DFT results

compound & symmetry & theory & remark & result \\
\hline
Ta₁₆Cu₂Au₂AlGa₃ & I422 & PET-MAD-S 1.6 (machine-learned potential) & - & cell volume V 811.4 Å³; number of atoms in the cell 48; volume per atom 16.90 Å³ \\
cubic SrTiO₃ & Pm-3m & PET-OMAD-S+D3(BJ) (machine-learned potential) & - & unit cell volume 57.65 Å³; number of atoms in the cell 5 \\
HfO2 & Pca21 & rVV10 & - & unit cell volume (Z = 4) 136.9 Å³ \\
VTcI₆ & Pmn2₁ & r2SCAN+rVV10 & - & unit-cell volume 560.0 Å³; number of formula units Z 2 \\
Pb₃Er₈Bi₅Te₂₄ & Cm & r2SCAN+rVV10 & - & unit-cell volume (80 atoms) 2731 Å³; volume per atom 34.14 Å³ \\
Sn₂O₃ & C2/m & PBE & - & unit cell volume (20 atoms) 400.8 Å³ \\
YInN2 & P4/nmm & r2SCAN & - & unit cell volume (Z = 2) 109.6 Å³ \\
SrW₂O₆ & P-31m & r2SCAN & - & volume of the unit cell (Z = 1) 128.9 Å³ \\
Mg₄ClF₇ & Pm & r2SCAN & doubtful: two programs disagree under PBEsol & volume of the conventional unit cell (12 atoms) 163.8 Å³; volume per atom 13.65 Å³ \\
Mg₃BeSe₄ & P-43m & HSE06 & - & conventional cell volume (8 atoms) 190.3 Å³ \\
Mn₂Fe₂PtNi₃ & Amm2 & PBEsol & - & conventional cell volume (Z = 2) 189.5 Å³ \\
Sc₆Zn₅Al & Cmmm & r2SCAN & - & conventional cell volume (24 atoms) 448.3 Å³ \\
TaNbAsP & Cm & PET-MAD-S 1.6 (machine-learned potential) & - & unit-cell volume 266.4 Å³; number of formula units Z 4 \\
Sc₂AlSiGe & Imm2 & PBEsol & - & unit cell volume 176.2 Å³; number of atoms in the cell 10 \\
SrErAgSi3 & Fmmm & r2SCAN & - & unit cell volume 1022 Å³; number of atoms in the cell 48; volume per atom 21.30 Å³ \\
NbRh4Zn2Ga & P4/mmm & r2SCAN & - & unit cell volume 111.5 Å³; number of formula units Z 1; volume per atom 13.94 Å³ \\
Hf₃Pd₄Si₄ & Immm & r2SCAN & - & unit cell volume 348.4 Å³; number of formula units Z 2; volume per atom 15.84 Å³ \\
alpha-NaVO₃ & C2/c & HSE06 & - & conventional cell volume (40 atoms) 571.6 Å³ \\
Cu₂Ga₂SeTe₃ & Cm & PBEsol & doubtful: it relaxed to a cell whose proportions differ from the given one's by over 8% & unit cell volume (32 atoms) 817.9 Å³ \\
ScBrI2 & Cm & PET-OMAD-S+D3(BJ) (machine-learned potential) & - & volume of the conventional unit cell (8 atoms) 296.0 Å³ \\
SrLuCuSe₃ & Cmcm & PBEsol & - & unit cell volume (Z = 4) 547.7 Å³; volume per atom 22.82 Å³ \\
V₃In & Cmcm & HISS+SOC & - & cell volume (16 atoms) 239.9 Å³; volume per atom 14.99 Å³ \\
Zn₃LaAl₈ & P3m1 & r2SCAN & - & unit cell volume 225.2 Å³; number of atoms in the cell 12 \\
Sc₈Si₃Te₄S & R-3m & r2SCAN & - & conventional cell volume (hexagonal axes) 1089 Å³; number of formula units Z 3 \\
SrNbWTe₅ & P-1 & r2SCAN & - & unit cell volume (32 atoms) 969.3 Å³ \\
Ca₂Au₄ZnGaIn₂ & C222 & r2SCAN & - & volume of the unit cell 438.1 Å³; number of atoms in the cell 20 \\
PuFeZn₂H₈ & P-3m1 & r2SCAN & - & conventional cell volume (12 atoms) 98.16 Å³ \\
CaSc₃CO₃ & I4₁32 & r2SCAN & - & cell volume (64 atoms) 770.6 Å³ \\
K₂NaInCl₄ & P2/m & r2SCAN+rVV10 & - & unit cell volume (8 atoms) 229.5 Å³ \\
Ca₂CoRhSn₄ & Amm2 & r2SCAN & - & volume of the unit cell 348.5 Å³; number of formula units Z 2; volume per atom 21.78 Å³ \\
hexagonal Ni2In & P63/mmc & PBE & - & volume of the conventional unit cell 84.91 Å³; number of atoms in the cell 6; volume per atom 14.15 Å³ \\
ZrWIr₄ & P4/mmm & r2SCAN & - & unit cell volume 183.8 Å³; number of formula units Z 2 \\